Si-I, Te substitutional
functional: r2SCAN with HSE06 band edges
remark: further charges may be stable
unpaired electron number in the q = +2 state: 0.00
unpaired electron number in the q = +1 state: 1
unpaired electron number in the q = 0 state: 0.00